Crystal & Symmetry & System & Theory & Remark & Electron effective mass [electron masses] \\
\hline
BaSrGeS4 & P21/m & -0.8% uniaxial strain along [100] & DFT-r2SCAN & doubtful & 0.85 \\
PbMgCd2F8 & P2/m & - & DFT-r2SCAN & - & 0.96 \\
BaF$_{2}$INa & P4mm & - & r²SCAN+rVV10 & - & 0.44 \\
Al$_{2}$S$_{3}$Te$_{2}$ & C2/m & using the Ga$_{2}$Te$_{2}$S$_{3}$ cell parameters & r²SCAN+rVV10 & doubtful & 0.56 \\
NaAgBe$_{2}$F$_{6}$ & C2/c & - & DFT-r2SCAN & - & 0.68 \\
ClCrS & R3m & - & r²SCAN+rVV10 & - & 1.10 \\
F$_{5}$InSn & Immm & - & DFT-r2SCAN & - & 0.66 \\
RbCuCl4 & C2/c & - & r²SCAN+rVV10 & - & 2.70 \\
C$_{12}$H$_{17}$NO$_{7}$ & C2 & - & r²SCAN+rVV10 & - & 10.00 \\
CuRhS$_{4}$Si & Imma & - & DFT-r2SCAN & - & 0.54 \\
Cs2Ba3Cu2Sb2S10 & C2/m & - & r²SCAN+rVV10 & - & 1.70 \\
Ag$_{2}$Ba$_{2}$CaS$_{4}$ & C2/m & - & vdW-DF-C09 & - & 0.29 \\